DFT results

With PBE+D3, we obtain for alpha-SnO a volume of the conventional unit cell (Z = 2) of 74.55 Å³ and a volume per atom of 18.64 Å³.
Calculations on CaS$_2$O$_6$ (space group P2$_1$/c) with r²SCAN yield a volume of the conventional unit cell of 293.2 Å³, a number of formula units Z of 2 and a volume per atom of 16.29 Å³.
Calculations on In4SbS8 (space group Cm) with r²SCAN yield a volume of the conventional unit cell (Z = 2) of 722.8 Å³.
With r2SCAN+D3(BJ), we obtain for In2S3 (space group R-3m) a volume of the conventional unit cell (hexagonal axes, 15 atoms) of 335.9 Å³ and a volume per atom of 22.40 Å³.
With r2SCAN+rVV10, we obtain for GaSiAsO5 (space group Cmcm) a volume of the conventional unit cell of 554.6 Å³ and a number of atoms in the cell of 32.
Calculations on Sc$_3$Ru$_2$Ge (space group P4/mmm) with r²SCAN yield a volume of the conventional unit cell (6 atoms) of 101.8 Å³ and a volume per atom of 16.96 Å³.
With r2SCANh, we obtain for LiIrTe$_2$ (space group P-3m1) a volume of the conventional unit cell (Z = 1) of 87.44 Å³.
With TM, we obtain for Cs2NbOCl5 (space group I4mm) a volume of the conventional unit cell (18 atoms) of 514.8 Å³ and a volume per atom of 28.60 Å³.